Simulation summary

| compound | symmetry | theory | N_3d(EF) of Ca in states/(eV·Ca atom) | N_3d(EF) of Cu in states/(eV·Cu atom) | N_3p(EF) of Al in states/(eV·Al atom) |
|---|---|---|---|---|---|
| Al2CuCa2 | Immm | r2SCAN | 0.48 | 0.069 | 0.39 |